{"compound": "NaNbS6", "space_group": "Cc", "method": "DFT-r2SCAN", "strongest Raman line [cm-1]": 309, "strongest Raman line percent of area": 10, "strongest Raman line efficiency [×10⁻⁹ per cm per sr]": 720, "total Raman efficiency [×10⁻⁹ per cm per sr]": 7200, "mean electronic permittivity": 5.87}